Simulation summary

compound; space group; system; functional; remark; result
Sc3V3Ru10B4; Amm2; -; r²SCAN; -; density of states at the Fermi level 0.64 per eV per atom
Sr4ZnCdSi4O2S12; P-4; under uniaxial strain of +3% in the [100] direction, other dimensions fixed; PBEsol; -; "E_strain 4.905 meV/atom; uniaxial stress σ (positive in tension) 2.310 GPa"
Ra3U4O12; C2/m; -; r2SCAN+U; -; volume per atom 18 Å³ per atom
LiTaF6 (01-12) surface; R-3; terminated by F over 2 F; r²SCAN; -; "occupied surface-state energy referenced to the valence band top 0.18 eV; direction-averaged surface stress (tensile positive) 0.1 N/m"
Mg2FeI6; C2/m; -; r2SCAN+U+rVV10; -; "effective density of states in the valence band at 300 K 2.1e+20 cm^-3; separation of the two highest valence bands in the VBM spin channel 0.00 eV"
Ti2Rh2Au; P4/mbm; -; r²SCAN; -; "CIELAB lightness L* 78; color coordinate a* 1; b* coordinate in CIELAB colour space 2; chroma C* 2"
monoclinic HfO2; P21/c; Sr on Hf's site next to Sr on Hf's site; HSE06; "the host may rearrange around Sr_Hf–Sr_Hf(+1); a lower state of Sr_Hf–Sr_Hf(+1) may be missing; the host may rearrange around Sr_Hf–Sr_Hf(0)"; "(+/0) CTL above the VBM 0.69 eV; (+/0) CTL below the CBM 4.99 eV"
spinel ZnGa2O4; Fd-3m; -; AM05; -; hole conductivity effective mass (directional harmonic mean) 1.628 m0
NaSr2InI2Br4; P1; under 2 GPa pressure; r²SCAN; -; volume per atom 33 Å³ per atom
anatase-type SnO2; I4_1/amd; neutral interstitial oxygen (O_{i}), 30-atom host supercell, Sn-rich regime; LDA; doubtful: it includes the strain energy of another functional's geometry; formation energy 4.5 eV
MgYGaGe2; P3m1; -; r²SCAN; doubtful; free-carrier plasma energy in the c direction 1.545 eV
Cd2ZnS3; Imm2; -; HSE06, with r2SCAN's spin-orbit correction; -; calculated band gap energy Eg of the photodiode material 2.40 eV
NiTiAsO6; P-31c; -; r2SCAN+U; -; separation of the two highest valence bands in the VBM spin channel 0.21 eV
C4H6FeO6; P2_12_12_1; -; r2SCAN+U+rVV10; -; "maximum sphere-projected spin moment 3.45 μB; average spin splitting in the highest 1 eV of occupied states 0.000 eV; average spin splitting within 1 eV above the conduction band minimum 0.004 eV; ΔE (lowest non-altermagnetic order minus lowest altermagnetic order) 0.1 meV per magnetic atom"
BaZrAs2O8; P-3; -; PBEsol; doubtful; hole conductivity effective mass (directional harmonic mean) 2.131 m0
C28H34N4; P-1; -; r2SCAN+rVV10 shifted to the HSE06 gap; -; "RI (long-wavelength limit) 1.77; electronic contribution to the dielectric constant 3.13; refractive index n (λ = 589 nm) 1.82; long-wavelength refractive-index anisotropy 0.395; Δn(589 nm) 0.462; constringence 20"
Mg3BN3; P4/mmm; uniaxial [001] strain of +1%; PET-OMAD-S (machine-learned potential); -; lowest zone-centre optic mode frequency (negative when imaginary) 165.4 cm⁻¹
CsLiCN2; P2/c; Si on N's site; HSE06; further charges may be stable; "(3+/2+) CTL above the VBM 1.32 eV; (3+/2+) CTL below the CBM 2.69 eV; (2+/+) CTL above the VBM 1.34 eV; (2+/+) CTL below the CBM 2.68 eV; (+/0) CTL above the VBM 2.17 eV; (+/0) CTL below the CBM 1.85 eV"
C14H8Cl2O2; P2/c; -; r2SCAN+rVV10; -; "pressure derivative of the band gap -41.5 meV/GPa; calculated band gap volume deformation potential 0.50 eV; calculated slope of the minimum direct gap vs. ln(V/V0) 0.50 eV; bulk modulus −V(∂P/∂V) 12.1 GPa"
La2RuAl; P6_3cm; -; r²SCAN; -; "real part ε1 of the complex permittivity for 633 nm light 5.3; absorptive part ε2 of the complex permittivity for 633 nm light 22"
Sc2Pt4Ga3; C2/m; -; r²SCAN; -; "unscreened Drude plasma energy 3.64 eV; lowest principal unscreened plasma frequency 2.97 eV; first (lowest) plasmon energy 14.14 eV; LSPR quality factor −ε′/ε″ (λ = 633 nm) 0.14; fraction of incident sunlight absorbed by an opaque specimen 43 %; luminous transmittance of a 10 nm thick film 27 %"
Tl2GeSe3; P-1; aluminum substitutional on germanium (AlGe), growth conditions most conducive to defect formation; r2SCAN+rVV10 with HSE06 band edges; further charges may be stable; formation energy (charge -1, Fermi level at VBM) 0.88 eV
Na3TlPa2Te6; C2/m; -; HSE06; -; calculated energy gap 1.1 eV
amorphous In0.18Ge0.23S0.59; -; -; r2SCAN+rVV10; a learned potential made the glass; "dens. 3.818 g/cm3; Young's modulus E 32.363 GPa; mean coordination 3.147; bond length averaged over all bonds 2.430 Å; formation energy relative to the pure elements -0.400 eV/atom"